First-principles data

Cl6CrNaSc in C2/c
functional: r²SCAN+U+rVV10
theoretical band gap Eg: 1.50 eV

GaMgRhTi in F-43m
functional: r²SCAN
largest electro-optic tensor element rij: 0.94 pm/V
(n³r)_max: 94.0 pm/V
largest n³r divided by the dielectric constant along the field: 2.47 pm/V
real part of the refractive index: 4.642

Al2Co3Nb4Ni3 in Pm
functional: LDA
remark: doubtful: it includes the strain energy of another functional's geometry
mixing energy relative to Nb2Co3Al and Nb2Ni3Al in the P63/mmc structure: -7.463 meV/atom

PdAgAu2Sn6 in P21/c
functional: r²SCAN
EFG tensor eigenvalue Vzz for Pd: 1.34 ×10²¹ V/m²
ηQ(Pd): 0.64
Pd quadrupolar coupling constant CQ (absolute value): 21.3 MHz
highest Pd NQR frequency: 5.99 MHz
EFG tensor eigenvalue Vzz for Ag: 4.85 ×10²¹ V/m²
ηQ(Ag): 0.41

strontium zinc oxide in R-3m, +2% biaxial strain in the (10-10) plane
functional: PBEsol+U
remark: without LO-TO splitting
highest Γ-point phonon frequency: 731 cm^-1

LaPd2Zn3 in P6/mmm
functional: r²SCAN
bulk modulus B0: 104 GPa

ordered TaTiGe0.5Si0.5 in P4mm, +1.5% shear strain between [110] and [001]
functional: HSE06
density of states within about 0.2 eV of the Fermi energy: 0.405 states/eV per atom
total energy per atom referenced to zero strain: 0.416 meV/atom
shear stress τ: 0.875 GPa

LaMg5Y2 in I4/mmm
functional: r²SCAN
bulk modulus B0: 40 GPa

Li2PaTe3 in C2/m
functional: r²SCAN+rVV10
Li–Te nearest-neighbor distance: 2.99 angstrom
Pa–Te nearest-neighbor distance: 3.08 angstrom

AuIrSr6 in C2/m
functional: r²SCAN+rVV10
N(EF) including spin-orbit coupling: 0.67 per eV per atom

magnesium molybdate in Cmcm, n-type carriers
functional: HSE06 + spin-orbit coupling
remark: The electrons are so heavy that they may hop rather than move in bands, which the calculation assumes
(S²σ/τ)_max at room temperature: 26 ×10¹⁰ W/(m K² s)
(S²σ/τ)_max at T = 600 K: 29 ×10¹⁰ W/(m K² s)
(S²σ/τ)_max at T = 900 K: 26 ×10¹⁰ W/(m K² s)

WTeO6 in R-3, electrons
functional: HSE06 + spin-orbit coupling
(S²σ/τ)_max at room temperature: 9.5 ×10¹⁰ W/(m K² s)
(S²σ/τ)_max at T = 600 K: 26 ×10¹⁰ W/(m K² s)
(S²σ/τ)_max at T = 900 K: 45 ×10¹⁰ W/(m K² s)

Ti3AuC2 in P63/mmc
functional: r²SCAN
bulk modulus B0: 189 GPa

Ge2IrNiY in P4/nmm
functional: r²SCAN
interband ε2 at 3 eV: 13
interband ε2 at 5 eV: 9.7

Au2CuHf in Pmmn
functional: r²SCAN
theoretical Eg^SOC: 0.00 eV

Ba2Mn2Co4Ni4Be3Si3As4 in I4/mmm
functional: r²SCAN
site magnetic moment (max.): 3.68 μ_B
μ_0M_s: 0.00 T
abs(P(EF)): 0.00 %
energetic preference for ferromagnetism over the lowest-lying alternative ordering: -511 meV per magnetic atom